First-principles data

r2SCAN+rVV10 run on C20H16Cl6N4O4 (P-1, no. 2) finished: number of electrons in occupied 2p states per C atom = 2.5, centroid of the occupied C 2p PDOS (E_VBM = 0) = -6.04 eV, number of electrons in occupied 1s states per H atom = 0.6, centroid of the occupied H 1s PDOS (E_VBM = 0) = -7.21 eV, number of electrons in occupied 2p states per O atom = 4.6, centroid of the occupied O 2p PDOS (E_VBM = 0) = -3.73 eV
DFT (r2SCAN) run on CaPt2Sn2 (P2_1/m, no. 11) finished: V_zz at the Ca nucleus = 1.90 ×10²¹ V/m², EFG asymmetry parameter η at the Ca site = 0.98, Ca NQCC (absolute value) = 1.88 MHz, highest nuclear quadrupole resonance frequency of calcium = 0.361 MHz